Computed values

With MACE-MPA-0 (machine-learned potential), we obtain for NiMnFe₂ (space group P2/m) (remark: not the ground state) a cell volume of 45.74 Å³ and a number of atoms in the cell of 4.

With r2SCAN+D3(BJ), we obtain for Sn₃ZnO₄ (space group I4mm) a cell volume (Z = 2) of 267.4 Å³ and a volume per atom of 16.71 Å³.

With r2SCAN, we obtain for Ru₂LuSi₂ (space group I4/mmm) a cell volume of 161.1 Å³ and a number of atoms in the cell of 10.

Calculations on IrCa₂Li₂O₆ (space group C2/m) with r2SCAN yield a cell volume of 280.5 Å³ and a number of formula units Z of 2.

Calculations on IrLiRb₂I₆ (space group P-3m1) with r2SCAN yield a cell volume of 393.7 Å³ and a number of atoms in the cell of 10.

Calculations on SnSc₃ (space group P6₃/mmc) with r2SCAN yield a cell volume (Z = 2) of 182.3 Å³.

With r2SCAN+U, we obtain for CuBaO₂ (space group P6₃/mmc) a cell volume (Z = 2) of 175.9 Å³.

Calculations on SnPb₃Se₄ (space group R-3m) with PET-MAD-S 1.6 (machine-learned potential) yield a cell volume (hexagonal axes) of 698.5 Å³ and a number of atoms in the cell of 24.

Calculations on Cu₂LiY₃ (space group P4/mmm) with HSE12 yield a cell volume (Z = 1) of 136.8 Å³.

With r2SCAN, we obtain for ReKBr₄Cl₂ (space group C2/c) a cell volume (32 atoms) of 939.2 Å³.

With r2SCAN, we obtain for Y6Ir2O (space group P21/c) a cell volume of 424.6 Å³ and a number of formula units Z of 2.

Calculations on InMgCa (space group P4/nmm) with r2SCAN yield a cell volume of 167.3 Å³ and a number of formula units Z of 2.

With PBEsol, we obtain for Ta₂Be (space group I4/mcm) a cell volume of 173.6 Å³, a number of atoms in the cell of 12 and a volume per atom of 14.47 Å³.

Calculations on TiCu2Pt (space group P4/mmm) with PBEsol yield a cell volume of 53.77 Å³ and a number of atoms in the cell of 4.

Calculations on Sn₂W (space group I4/mcm) with r2SCAN yield a cell volume of 249.7 Å³, a number of formula units Z of 4 and a volume per atom of 20.80 Å³.

With r2SCAN+U, we obtain for MgCo5(P2O7)4 (space group P-1) a cell volume of 553.6 Å³ and a number of formula units Z of 1.

With HSE06+D3, we obtain for HgPbSeS (space group P3m1) a cell volume of 108.7 Å³, a number of formula units Z of 1 and a volume per atom of 27.18 Å³.

Calculations on LaAc3Sb2 (space group P-4m2) with r2SCAN yield a cell volume (6 atoms) of 222.4 Å³.

Calculations on Zn6NSbBi2 (space group Fm-3m) with vdW-DF2 yield a cell volume of 966.9 Å³ and a number of atoms in the cell of 40.

Calculations on GaSeI (space group Pca21) with r2SCAN+D4 yield a cell volume (12 atoms) of 391.0 Å³.

Calculations on Ta3Ge4Si2 (space group C222) with rev-vdW-DF2 yield a cell volume (Z = 2) of 286.7 Å³.

With SCAN, we obtain for InAlSc₂N₄ (space group Cmmm) a cell volume of 175.2 Å³ and a number of formula units Z of 2.

With HSE06, we obtain for Mg₂Zn₄Se₄TeS (space group Cm) a cell volume (Z = 2) of 591.3 Å³.

With r2SCAN+D3(BJ)-ATM, we obtain for PdBaGe₃ (space group I4mm) a cell volume of 215.1 Å³, a number of atoms in the cell of 10 and a volume per atom of 21.51 Å³.

Calculations on SnC₂O₆ (space group C222) with PBEsol yield a cell volume (18 atoms) of 216.8 Å³.

Calculations on PbCaTeO₆ (space group P312) with r2SCAN yield a cell volume (Z = 1) of 126.3 Å³.

With PBEsol, we obtain for CoFe₂Ge (space group F-43m) a cell volume of 178.7 Å³ and a number of formula units Z of 4.

Calculations on SnHf₂GeTe₂ (space group P-4m2) with r2SCAN+rVV10 yield a cell volume of 134.6 Å³, a number of atoms in the cell of 6 and a volume per atom of 22.44 Å³.

Calculations on Sr2SH2 (space group I4/mmm) with PBEsol yield a cell volume (Z = 2) of 183.3 Å³ and a volume per atom of 18.33 Å³.

With r2SCAN, we obtain for YMg3Cu8 (space group R3m) a cell volume (hexagonal axes, 36 atoms) of 529.9 Å³ and a volume per atom of 14.72 Å³.

With r2SCAN, we obtain for MgPt2Sn2 (space group C2/m) a cell volume (10 atoms) of 219.7 Å³.

With PBEsol, we obtain for AuNb (space group P4/mmm) a cell volume (Z = 1) of 33.75 Å³.